First-principles data

At the r2SCAN level, CrRuAs2 in Pmn21, No. 31 shows a shear modulus of 77.8 GPa, a Young's modulus of 197 GPa, a Poisson ratio of 0.27, a density of 8.08 g/cm³, a hydrostatic bulk modulus of 138 GPa and a universal anisotropy index of 0.38.